{"formula": "CsCl-type CsAu", "xc": "DFT-PBE", "unit cell volume [Å³]": 83.58, "number of formula units Z": 1}